Computed values

HSE06 run on Co₂MoB₄ (space group Immm) finished: unit cell volume = 111.6 Å³, number of atoms in the cell = 14
MACE-MPA-0 (machine-learned potential) run on HfCdNa₂Se₂Te₂ (space group Fmm2) finished: unit cell volume = 1139 Å³, number of atoms in the cell = 32, volume per atom = 35.59 Å³
PBEsol run on ordered Mg₀.₅Zn₀.₅O (space group P3m1) finished: unit cell volume (12 atoms) = 142.3 Å³
PBEsol run on Pd₄Ti₄Zr₃Hf (space group I4mm) finished: unit cell volume = 418.4 Å³, number of atoms in the cell = 24, volume per atom = 17.43 Å³